Simulation summary

Cu3MnZr4 in No. 123 was studied in DFT (r2SCAN), where its distance to the convex hull equals 60 meV atom⁻¹, its cohesive energy E_c equals 4.81 eV atom⁻¹, its DOS at the Fermi level equals 0.61 per eV per atom, its band-structure Sommerfeld coefficient γ_band equals 11.60 mJ/(mol K²) and its ρ_calc equals 7.14 g cm⁻³.
KVO2(SO4) in P212121 was studied in DFT (r2SCAN), where its vib. entropy (50 K) equals 20.7 J/(mol K), its vib. entropy (100 K) equals 59.4 J/(mol K), its vib. entropy (200 K) equals 128.7 J/(mol K), its vib. entropy (298 K) equals 184.5 J/(mol K), its vib. entropy (600 K) equals 307.8 J/(mol K) and its vib. entropy (1000 K) equals 412.2 J/(mol K).
Within r2SCAN, harmonic, at constant volume, Mg4AgZn in I422 is found to have an isochoric heat capacity at 298 K from r2SCAN harmonic lattice dynamics of 141.6 J/(mol K).
Within DFT (r2SCAN), AlAuMn in No. 194 is found to have a distance to the convex hull of 9 meV atom⁻¹, a cohesive energy E_c of 3.82 eV atom⁻¹, a DOS at the Fermi level of 0.27 per eV per atom, a band-structure Sommerfeld coefficient γ_band of 1.89 mJ/(mol K²), a ρ_calc of 9.74 g cm⁻³ and a formation energy per atom including spin-orbit coupling of -0.433 eV atom⁻¹.
Within PBEsol+DMFT, TaNbAg in P4/nmm is found to have a coefficient of the T-linear term in the electronic heat capacity of 4.509 mJ/(mol K²).
Within DFT (r2SCAN), NaLuS2 in R-3m is found to have a vib. entropy (50 K) of 11.6 J/(mol K), a vib. entropy (100 K) of 39.6 J/(mol K), a vib. entropy (200 K) of 90.4 J/(mol K), a vib. entropy (298 K) of 126.0 J/(mol K), a vib. entropy (600 K) of 193.2 J/(mol K) and a vib. entropy (1000 K) of 243.6 J/(mol K).
Within r2SCAN+rVV10, AsTe3 in No. 166 is found to have a distance to the convex hull of 100 meV atom⁻¹, a cohesive energy E_c of 2.55 eV atom⁻¹, a DOS at the Fermi level of 0.52 per eV per atom, a band-structure Sommerfeld coefficient γ_band of 4.92 mJ/(mol K²), a ρ_calc of 6.69 g cm⁻³ and a formation energy per atom including spin-orbit coupling of 0.093 eV atom⁻¹.
Er2O4Sr in No. 62 was studied in DFT (r2SCAN), where its constant-volume heat capacity at 50 K equals 28.7 J/(mol K), its constant-volume heat capacity at 100 K equals 70.0 J/(mol K), its constant-volume heat capacity at 200 K equals 122.5 J/(mol K), its constant-volume heat capacity at 298 K equals 145.6 J/(mol K), its constant-volume heat capacity at 600 K equals 166.6 J/(mol K) and its constant-volume heat capacity at 1000 K equals 171.5 J/(mol K).
La3Cu2Si4 in C2/m was studied in DFT (r2SCAN), where its distance to the convex hull equals 112 meV atom⁻¹, its cohesive energy E_c equals 4.91 eV atom⁻¹, its DOS at the Fermi level equals 0.41 per eV per atom, its band-structure Sommerfeld coefficient γ_band equals 8.73 mJ/(mol K²) and its ρ_calc equals 5.80 g cm⁻³.
AgMgP in No. 216 was studied in DFT (r2SCAN), where its vib. entropy (50 K) equals 14.7 J/(mol K), its vib. entropy (100 K) equals 38.4 J/(mol K), its vib. entropy (200 K) equals 76.8 J/(mol K), its vib. entropy (298 K) equals 103.5 J/(mol K), its vib. entropy (600 K) equals 153.9 J/(mol K) and its vib. entropy (1000 K) equals 191.4 J/(mol K).
Within DFT (r2SCAN), Ba3SrF8 in I4/mmm is found to have a constant-volume heat capacity at 50 K of 67 J/(mol K), a constant-volume heat capacity at 100 K of 170 J/(mol K), a constant-volume heat capacity at 200 K of 253 J/(mol K), a constant-volume heat capacity at 298 K of 277 J/(mol K), a constant-volume heat capacity at 600 K of 294 J/(mol K) and a constant-volume heat capacity at 1000 K of 298 J/(mol K).
Within PBEsol+DMFT, an Al3NbTi2(11-20) slab in No. 164 (thickness t = 4.5 Å) is found to have a coefficient of the T-linear term in the electronic heat capacity of 21.684 mJ/(mol K²).
As2NiPd3 in No. 72 was studied in DFT (r2SCAN), where its distance to the convex hull equals 61 meV atom⁻¹, its cohesive energy E_c equals 4.09 eV atom⁻¹, its DOS at the Fermi level equals 0.65 per eV per atom, its band-structure Sommerfeld coefficient γ_band equals 9.18 mJ/(mol K²) and its ρ_calc equals 9.54 g cm⁻³.
Within DFT (r2SCAN), Ru6Ta5Zn in No. 65 is found to have a distance to the convex hull of 31 meV atom⁻¹, a cohesive energy E_c of 7.01 eV atom⁻¹, a DOS at the Fermi level of 0.83 per eV per atom, a band-structure Sommerfeld coefficient γ_band of 23.5 mJ/(mol K²), a ρ_calc of 14.28 g cm⁻³ and a formation energy per atom including spin-orbit coupling of -0.430 eV atom⁻¹.
Within r2SCAN+rVV10, AlO8Pt3 in No. 166 is found to have a distance to the convex hull of 162 meV atom⁻¹, a cohesive energy E_c of 4.79 eV atom⁻¹, a DOS at the Fermi level of 0.32 per eV per atom, a band-structure Sommerfeld coefficient γ_band of 9.0 mJ/(mol K²), a ρ_calc of 8.99 g cm⁻³ and a formation energy per atom including spin-orbit coupling of -1.072 eV atom⁻¹.
Fr3Mn2O8 in No. 166 was studied in r2SCAN+U, where its distance to the convex hull equals 27 meV atom⁻¹, its DOS at the Fermi level equals 0.53 per eV per atom, its band-structure Sommerfeld coefficient γ_band equals 16.1 mJ/(mol K²), its ρ_calc equals 5.56 g cm⁻³ and its formation energy per atom including spin-orbit coupling equals -1.533 eV atom⁻¹.